First-principles data

compound, symmetry, method, result
LiMgPdSn, F-43m, PBEsol, cell volume V (Z = 4) 265.7 Å³
Bi2Pd2Pt7Te6, Cm, r²SCAN+rVV10, unit cell volume (Z = 2) 769.8 Å³
PtGaTaTe₅, P-3, r²SCAN+rVV10, volume of the unit cell 903.7 Å³; number of atoms in the cell 32
Lu₂YN₃, Immm, PBE, unit cell volume 167.1 Å³; number of formula units Z 2; volume per atom 13.92 Å³